Calculated properties

crystal; symmetry; functional; result
Y2InAl; P4/mmm; r²SCAN; "energy above hull 85 meV/atom; cohesive energy 4.06 eV/atom; states at Fermi level 0.38 per eV per atom; unenhanced Sommerfeld coefficient 3.60 mJ/(mol K²); density 5.31 g/cm³"
Mg2Ir2Zn; Immm; r²SCAN; "energy above hull 75 meV/atom; cohesive energy 4.14 eV/atom; states at Fermi level 0.45 per eV per atom; unenhanced Sommerfeld coefficient 5.25 mJ/(mol K²); density 9.80 g/cm³; formation energy with spin-orbit coupling -0.315 eV/atom"